[optB88-vdW] AgNCO in P2_1/m, Ni dopant on an Ag site (Ni_Ag), substitution level 1/8 (remark: doubtful: it includes the strain energy of another functional's geometry): substitution energy = 0.60 eV
[DFT (r2SCAN)] orthorhombic barium dihydride: E above hull = 0.0 meV per atom, E_coh = 2.87 eV atom⁻¹, D_calc = 4.17 g/cc [observed: density = 4.21 g/cm³ (C29)]
[DFT (r2SCAN)] RhHfO2(BO3) in P-42_1m: atomic volume = 12.0 Å³ per atom
[DFT (r2SCAN)] BaRh2Al3 in Cmcm: distance between the nearest rhodium and aluminum atoms = 2.50 angstrom, distance between the nearest barium and aluminum atoms = 3.31 angstrom
[r2SCAN+U] CoGeO3 (cobalt metagermanate) in C2/c: magnetization M = 0.00 μ_B/atom
[DFT (r2SCAN)] FrGaH3 in C2/m: average QTAIM atomic volume of Fr = 43.8 Å^3, average QTAIM atomic volume of Ga = 19.2 Å^3, average QTAIM atomic volume of H = 13.6 Å^3
[r2SCAN+rVV10] hexagonal AlN(0001)A deposited on rhombohedral LiRhO2(0001): work of separation = 3.36 J m⁻², closest atomic contact across the interface = 1.82 angstrom, interface dipole potential step ΔV = 2.98 eV
[DFT (r2SCAN)] Pd2Pt4Sn in P1: average Bader charge of Pd = -0.02 e, average Bader charge of Pt = -0.28 e, average Bader charge of Sn = 1.17 e